* InGa2Al3N6 (space group P3m1, trigonal): PBE unit-cell volume (12 atoms) 142.4 Å³
* Pb2BiCu3O7 (space group Pmmm, orthorhombic): r2SCAN unit-cell volume 169.8 Å³, number of atoms in the cell 13
* Sr2S3 (space group I4_1md, tetragonal): PBEsol+D3(BJ) unit-cell volume (Z = 4) 463.8 Å³
* SrZnGa2O5 (space group C2, monoclinic): r²SCAN+D4 unit-cell volume (Z = 2) 227.9 Å³, volume per atom 12.66 Å³
* RbK2Br3 (space group P-3m1): PBEsol unit-cell volume 220.9 Å³, number of atoms in the cell 6
* TiRhGa5 (space group P4/mmm): r2SCAN unit-cell volume (7 atoms) 111.6 Å³, volume per atom 15.94 Å³
* Na4ZnCdS4 (space group I222, orthorhombic): PET-MAD-S 1.6+D3(BJ) (machine-learned potential) unit-cell volume 433.6 Å³, number of formula units Z 2, volume per atom 21.68 Å³
* Mg4SnSiO8 (space group F-43m): PBE+D3(BJ) unit-cell volume 585.7 Å³, number of formula units Z 4, volume per atom 10.46 Å³
* Au2Ag3 (space group Immm): r2SCAN unit-cell volume 173.9 Å³, number of formula units Z 2
* Hf3Rh3Ge2Si (space group P-62m, hexagonal): r2SCAN unit-cell volume 144.1 Å³, number of formula units Z 1, volume per atom 16.01 Å³
* zinc monoselenide (ZnSe) (space group P6_3/mmc, hexagonal): PET-OMat-S (machine-learned potential) unit-cell volume (Z = 2) 78.21 Å³
* Z-phase TaCrN (space group P4/nmm, tetragonal): PET-OMat-S (machine-learned potential) unit-cell volume (Z = 2) 67.43 Å³
* 1T-silicon ditelluride: LDA unit-cell volume (3 atoms) 77.36 Å³
* Li5OBr3 (space group Immm, orthorhombic): r2SCAN unit-cell volume (Z = 2) 297.7 Å³, volume per atom 16.54 Å³
* Ni4V4SbTe7 (space group Pm, monoclinic): r²SCAN+rVV10 unit-cell volume 346.2 Å³, number of atoms in the cell 16
* Na2Sc2UTe6 (space group C2/m, monoclinic): r²SCAN+rVV10 unit-cell volume (Z = 2) 695.6 Å³